Simulation summary

Crystal	Space group	Functional	Result
Sr₅CaSn₁₀	Amm2, #38	HISS	cell volume 993.8 Å³; number of formula units Z 2
Sr4Fe3ZrO12	P4/mbm	r²SCAN+U	unit cell volume (Z = 2) 481.2 Å³
InScN₂	P3m1, #156	r2SCAN	unit cell volume (4 atoms) 59.68 Å³; volume per atom 14.92 Å³
AlPb₂TaO₆	Fm3̄m, #225	r2SCAN	volume of the conventional unit cell 483.7 Å³; number of formula units Z 4; volume per atom 12.09 Å³
SrEu₄Ag₅	P4/mmm, #123	PET-OMat-S (machine-learned potential)	volume of the unit cell (Z = 1) 286.8 Å³
Mg₃PtAu₂	P4/mmm, #123	OFR2	cell volume 98.78 Å³; number of atoms in the cell 6
Y₂RuGe	P2₁/m, #11	r2SCAN	unit cell volume (8 atoms) 178.1 Å³; volume per atom 22.26 Å³
C₁₁H₆O₄	P1̄, #2	r²SCAN+rVV10	unit-cell volume 398.2 Å³; number of atoms in the cell 42
Mn₄HTe₂Br₃	P222₁, #17	r²SCAN+rVV10	cell volume V 518.2 Å³; number of atoms in the cell 20
Li₃GaTe₄	I4̄2m, #121	HSE06	volume of the conventional unit cell (Z = 2) 461.9 Å³
Rb3K2CuAsP	R3m	r²SCAN+D4+SOC	volume of the conventional unit cell (hexagonal axes, 24 atoms) 753.7 Å³
HfZr₂Ni₃Sn₃	Imm2, #44	PBEsol	unit cell volume 335.0 Å³; number of formula units Z 2
YScPt2	Fm-3m	PBEsol	volume of the unit cell (16 atoms) 303.8 Å³
TiMnCoGe	F-43m	WC	conventional cell volume 191.4 Å³; number of formula units Z 4; volume per atom 11.96 Å³
SnGe₃Cl₈	P6̄m2, #187	rev-vdW-DF2	cell volume 342.2 Å³; number of formula units Z 1; volume per atom 28.52 Å³
Hf₂MoO₆	P1̄, #2	r²SCAN+U	conventional cell volume (Z = 1) 100.6 Å³
Sc₃ZnC	Cmcm, #63	r2SCAN	cell volume V 361.0 Å³; number of formula units Z 4
AgAlTe2O8	C2/m	MACE-MPA-0 (machine-learned potential)	unit cell volume 377.3 Å³; number of atoms in the cell 24
KN₃	R3̄m, #166	rMS-RPBEl	unit-cell volume (hexagonal axes, Z = 3) 279.0 Å³; volume per atom 23.25 Å³
FeB-type YPt	Pnma	r2SCAN	unit cell volume (8 atoms) 176.5 Å³
Ti₂TaNbN₄	I4/mmm, #139	r2SCAN	unit-cell volume 162.1 Å³; number of formula units Z 2; volume per atom 10.13 Å³
Be2TeS	P2/m	HSE06+D3	conventional cell volume 156.5 Å³; number of formula units Z 2
Ta₃Mn	Cmmm, #65	HSE06	volume of the conventional unit cell 130.1 Å³; number of atoms in the cell 8
Sm₃Au₃Sb₄	I4̄3d, #220	r²SCAN+rVV10	volume of the conventional unit cell 984.0 Å³; number of atoms in the cell 40
BaSrCaWO₆	Cm, #8	r2SCAN	unit cell volume (20 atoms) 287.4 Å³; volume per atom 14.37 Å³
Magnéli phase V₅O₉	-	B3LYP	unit cell volume (28 atoms) 291.5 Å³
Zr6Ir5Pd	P2/m	r2SCAN	unit cell volume 214.9 Å³; number of formula units Z 1
AgAlS2	P3m1	r2SCAN	unit cell volume (Z = 1) 73.17 Å³; volume per atom 18.29 Å³
Ta₃C₂Si	P6₃/mmc, #194	r2SCAN	conventional cell volume (12 atoms) 153.5 Å³; volume per atom 12.79 Å³
BaZnTiO₄	P1, #1	r2SCAN	unit-cell volume (Z = 4) 454.4 Å³
C₄N₅Te₃	P1̄, #2	rVV10	cell volume 394.8 Å³; number of formula units Z 2
Mg2PbSeS2	C2/m	PBE0+SOC	cell volume V 512.3 Å³; number of atoms in the cell 24